chalcopyrite zinc tin antimonide by DFT (LDA) => cell volume V 481.1 Å³, number of atoms in the cell 16
cubic Cr2W in Fd-3m by PET-MAD-S 1.6 (machine-learned potential) => cell volume V (24 atoms) 309.9 Å³
tetragonal HgBeGe2P4 in I-4 by TM => cell volume V (16 atoms) 311.0 Å³
tetragonal Be6Ni6Ca in I4/mmm by DFT-r2SCAN => cell volume V 272.0 Å³, number of atoms in the cell 26
triclinic Mo2WSnO8 in P-1 by DFT-r2SCAN => cell volume V 273.1 Å³, number of atoms in the cell 24, volume per atom 11.38 Å³
rhombohedral V2Bi3Ho3O14 in R-3m by PBE+U => cell volume V (hexagonal axes, Z = 3) 891.0 Å³, volume per atom 13.50 Å³
tetragonal Zn3Ru in I4/mmm by DFT-r2SCAN => cell volume V (8 atoms) 108.4 Å³
cubic InCo2Ge in Fm-3m by DFT-r2SCAN => cell volume V (16 atoms) 216.6 Å³, volume per atom 13.54 Å³
rhombohedral Ru2FeB3 in R32 by rVV10 => cell volume V (hexagonal axes, 18 atoms) 175.5 Å³
orthorhombic zinc silicon nitride in Pna2_1 by PET-OMAD-S (machine-learned potential) => cell volume V (16 atoms) 164.4 Å³
CeAl2 in Fd-3m by vdW-DF3-opt2 => cell volume V 496.3 Å³, number of formula units Z 8
TaAlRu4 in F-43m by mBEEF => cell volume V 354.3 Å³, number of atoms in the cell 24
CrTi2O5 in P-1 by r2SCAN+U => cell volume V 168.8 Å³, number of atoms in the cell 16
trigonal hafnium(IV) sulfide (HfS2) in P-3m1 by DFT-PBE => cell volume V 79.20 Å³, number of formula units Z 1, volume per atom 26.40 Å³
orthorhombic Ti5Si4 in Pnma by DFT-r2SCAN => cell volume V (36 atoms) 542.9 Å³, volume per atom 15.08 Å³
Na2GeS3 in P21/c by r2SCAN+rVV10 => cell volume V (Z = 4) 546.5 Å³
orthorhombic Zr2SrCaO6 in Amm2 by SevenNet-0+D3(BJ) (machine-learned potential) => cell volume V 290.6 Å³, number of atoms in the cell 20
Sc2InGaO6 in P-3m1 by SevenNet-l3i5 (machine-learned potential) => cell volume V (10 atoms) 126.3 Å³
Ba2WN3 in P-1 by DFT-r2SCAN => cell volume V (12 atoms) 236.8 Å³, volume per atom 19.73 Å³
MoCuAl2 in Cmmm by DFT-r2SCAN => cell volume V (8 atoms) 114.2 Å³, volume per atom 14.28 Å³
tetragonal Nb2Se5 in I4/mmm by DFT-PBEsol => cell volume V (Z = 2) 545.2 Å³
Au2InGaTe4 in I-42m by DFT-HSE06 => cell volume V 506.7 Å³, number of formula units Z 2
tetragonal ZnIr3Hf4 in I4/mmm by DFT-r2SCAN => cell volume V 285.6 Å³, number of formula units Z 2
triclinic Be4Sn4P4Bi3Sb in P1 by MACE-MPA-0 (machine-learned potential) => cell volume V (Z = 1) 393.2 Å³